{"formula": "BiRuIrTeSe2", "sg": "Pc", "xc": "HSE06 with spin-orbit coupling", "HSE06+SOC band gap [eV]": 0.66, "spin splitting at the top of the valence band with the HSE06 hybrid functional [meV]": 115, "HSE06 spin-splitting energy ΔE at the CBM [meV]": 20, "HSE06 k-linear spin-splitting coefficient at the CBM [eV Å]": 0.40, "Rashba contribution to the spin texture at the conduction band edge (HSE06) [%]": 32, "fraction of the CBM spin texture along a single axis (HSE06) [%]": 68}